Au2InSb [R-3m] was studied in r2SCAN, where its electrons per atom (filled shells, Au 5d) equals 9.6, its band centre from the Fermi level (filled shells, Au 5d) equals -4.75 eV, its electrons per atom (filled shells, In 5s) equals 1.5, its band centre from the Fermi level (filled shells, In 5s) equals -5.19 eV, its electrons per atom (filled shells, In 5p) equals 1.9 and its band centre from the Fermi level (filled shells, In 5p) equals -3.58 eV.

Within r2SCAN, Mg₂Sb [C2/m] is found to have a states at the Fermi level per eV per atom of its element (Sb 5s) of 0.041 and a states at the Fermi level per eV per atom of its element (Sb 5p) of 0.20.

Hf2Se3S3 [Pm] was studied in r2SCAN, where its refractive indices for light polarised (at θ = 3° from z and φ = 180° from x) equals 2.338, its refractive indices for light polarised (at θ = 87° from z and φ = 0° from x) equals 2.928 and its refractive indices for light polarised (along b) equals 3.005.

Within r2SCAN, MgGaAlO₄ [P4₁22] is found to have an electron density of states mass of 0.35 m_e, an effective density of conduction states at 300 K of 5.3e+18 per cm³, a distance to the next conduction band of 1.89 eV, a hole mass of 2.9 m_e, a hole density of states mass of 7.1 m_e and an effective density of valence states at 300 K of 4.8e+20 per cm³.